First-principles data

vanadium monosulfide (space group Pnma, orthorhombic), -1.6% biaxial strain parallel to (010); r²SCAN; longest distance from S to its first shell of neighbours 2.477 Å; strain normal to the (010) plane 1.385 %